DFT results

Compound & Space group & System & Theory & Remark & Result \\
\hline
Ga3MoZr4 & I4/mcm, no. 140 & - & HSE06 hybrid DFT & - & electronic density of states near the Fermi level (within about 0.4 eV) 0.725 states/eV per atom \\
PrPbTlBr6 & P-31c, no. 163 & - & r2SCAN+rVV10 shifted to the HSE06 gap & 4f levels left out & energy at which direct absorption first reaches 1 per micrometre 4.42 eV; calculated absorption onset relative to the band gap 0.20 eV; energy at which direct absorption first reaches 10 per micrometre 4.64 eV; absorption coefficient at 589 nm from direct transitions 0.00 per μm; theoretical maximum power conversion efficiency of a 0.5 μm thick solar cell from direct absorption 0.0 % \\
MnTe2O5 & Pbcn & - & r2SCAN+U & - & electron occupation of the 3d subshell per manganese atom 5.1; occupied Mn 3d band center relative to the valence band maximum -2.37 eV; electron occupation of the 5s subshell per tellurium atom 1.4; occupied Te 5s band center relative to the valence band maximum -9.19 eV; electron occupation of the 5p subshell per tellurium atom 1.9; occupied Te 5p band center relative to the valence band maximum -5.39 eV \\
AlIn2As3 & I-4m2, no. 119 & native In interstitial, in the growth limit that most favours this defect & r2SCAN+rVV10 with HSE06 band edges & - & E_form at the VBM (q = +1) 2.17 eV; E_form at the VBM (q = 0) 3.28 eV \\
RbCs3OCl2 & Immm, no. 71 & - & HSE06 hybrid DFT & - & calculated min. direct gap 1.69 eV; calculated band gap with SOC 1.69 eV \\
SrBa2TeO6 & R-3, no. 148 & H interstitial & HSE06 hybrid DFT & - & (+/-) thermodynamic transition level above the valence band edge 3.87 eV; (+/-) thermodynamic transition level below the conduction band edge 1.41 eV \\
W4Nb(100) slab & C2/m, no. 12 & 6.5 Å thick film & r2SCAN meta-GGA & - & γ_surf 3.87 J/m² \\
C4H8F2O6Pb2S2 & C2/c & - & r2SCAN+rVV10 & - & formation energy per atom -0.98 eV per atom \\
C14H16N2O2 & P21, no. 4 & - & r2SCAN+rVV10 & - & formation energy relative to the convex hull 166 meV atom⁻¹; E_coh per atom 4.89 eV per atom; D_calc 1.35 g/cm^3 \\
ordered Ga0.5Al0.5N & I-42d, no. 122 & - & r2SCAN meta-GGA & - & average on-site harmonic force constant for gallium 303 N/m; average on-site harmonic force constant for aluminum 354 N/m; average on-site harmonic force constant for nitrogen 329 N/m \\
TaHf5C4 & C2/m, no. 12 & - & r2SCAN meta-GGA & - & Drude plasma energy ħΩ_p 2.89 eV; rms band velocity at the Fermi level 3.02 ×10⁵ m/s; ρλ 21.9 ×10⁻¹⁶ Ω m²; smallest intraband plasma frequency 2.42 eV; Drude plasma energy (maximum over directions) 3.42 eV; resistivity–mean free path product along the best axis 16.1 ×10⁻¹⁶ Ω m² \\
Ba3Te2Se & P-3m1, no. 164 & - & r2SCAN+rVV10 & - & root mean square atomic displacement (Ba, ∥ c, 298 K) 0.109 angstrom; rms displacement of Ba perpendicular to c at 298 K 0.107 angstrom; root mean square atomic displacement (Te, ∥ c, 298 K) 0.109 angstrom; rms displacement of Te perpendicular to c at 298 K 0.109 angstrom; root mean square atomic displacement (Se, ∥ c, 298 K) 0.113 angstrom; rms displacement of Se perpendicular to c at 298 K 0.109 angstrom \\
CrAg6F12 & R-3, no. 148 & - & GW (G0W0 from HSE06) & - & VBM splitting between the two spin channels 1.15 eV; magnitude of the conduction-band-edge exchange splitting 2.66 eV; spectral weight of the quasiparticle peak at the VBM 0.54; quasiparticle residue at the bottom of the conduction band 0.56 \\
Ga5InAg6 & C2/m, no. 12 & - & r2SCAN meta-GGA & - & worst-axis resistivity scaling figure of merit ρ_0 × λ 12.4 ×10⁻¹⁶ Ω m² \\
GaCoMnMo & F-43m, no. 216 & - & DFT (PBEsol) & - & D_calc 9.457 g/cm^3; mean distance to the closest neighbouring atom 2.517 angstrom; unit-cell edge length a 5.812 angstrom; average nearest-neighbor distance around Co (CN = 8) 2.517 angstrom \\
ZnAu2Pd2La & Cmmm, no. 65 & - & r2SCAN meta-GGA & - & C11 186 GPa; C12 83.6 GPa; C13 92.7 GPa; C22 198 GPa; C23 85.3 GPa; C33 212 GPa \\
Y3AsSe2 & P-3m1, no. 164 & - & r2SCAN meta-GGA & - & reflectance at 450 nm 20 %; reflectance at 550 nm 10 %; reflectance at 633 nm 17 %; reflectance at 650 nm 28 % \\
ordered Cs1.5Na0.5Mo0.5W0.5O4 & P3m1, no. 156 & - & LC-ωPBE & - & transverse elastic wave velocity in the polycrystal 1.451 km s⁻¹; Θ_D (elastic) 175.3 K \\
HgPb3SeTe3 & Amm2, no. 38 & - & DFT-LDA & - & lowest optical phonon frequency at Γ (imaginary shown as negative) 25.50 cm-1 \\
C4H10Bi & P21/c, no. 14 & - & r2SCAN+rVV10 & - & valence-band hole effective mass at an angle of 2° to c 0.99 m_0; b-axis hole effective mass 1.4 m_0; m_h* (2° from a*) 22 m_0 \\
TlLu3C(110) slab & Pm-3m, no. 221 & - & r2SCAN meta-GGA & - & γ_surf 1.61 J/m² \\
Ga2SrSe2S2 & Cccm, no. 66 & - & r2SCAN and r2SCAN+rVV10 & - & highest polar LO phonon frequency 373 cm-1 \\
BaAu2SnSe4 & C2221 & - & HSE06 hybrid DFT & - & calculated min. direct gap 1.39 eV; calculated band gap with SOC 1.32 eV; calculated spin-orbit-corrected direct band-gap energy 1.34 eV \\
Sc2KF7 & Cmmm, no. 65 & native K interstitial & r2SCAN with HSE06 band edges & further charges may be stable & 0–0 transition energy for hole capture starting from charge state 0 6.82 eV; d_FC (hole capture, initial charge state 0) 1.49 eV; average phonon energy for hole capture in charge state 0 64 meV; Huang–Rhys factor S (lower bound, hole capture, q = 0) 23.3; classical activation barrier to radiationless hole capture at a centre of charge 0 4.78 eV; PL peak position for radiative hole capture by the 0 charge state 5.33 eV \\